First-principles data

With r²SCAN, we obtain for tetragonal FeNi12Al3 (No. 123) an EFG Vzz (Fe) of 0.51 ×10²¹ V/m² and an electric field gradient asymmetry η at the iron nucleus of 0.00.

Calculations on triclinic Ti2Ta4V (No. 2) with r²SCAN yield an EFG Vzz (Ti) of -0.99 ×10²¹ V/m², an electric field gradient asymmetry η at the titanium nucleus of 0.73, a magnitude of the Ti quadrupole coupling constant of 5.93 MHz, a frequency of the uppermost Ti NQR line of 1.20 MHz, an EFG Vzz (V) of 1.61 ×10²¹ V/m² and an electric field gradient asymmetry η at the vanadium nucleus of 0.60.

Calculations on Nb5AlSn2 (I4/mcm) with r²SCAN yield an EFG Vzz (Al) of 0.77 ×10²¹ V/m², an electric field gradient asymmetry η at the aluminum nucleus of 0.00, a magnitude of the Al quadrupole coupling constant of 2.73 MHz, a frequency of the uppermost Al NQR line of 0.820 MHz, an EFG Vzz (Sn) of 10.7 ×10²¹ V/m² and an electric field gradient asymmetry η at the tin nucleus of 0.01.

With r²SCAN, we obtain for tetragonal Mg6Rh2Pt (No. 136) an EFG Vzz (Rh) of -1.68 ×10²¹ V/m² and an electric field gradient asymmetry η at the rhodium nucleus of 0.92.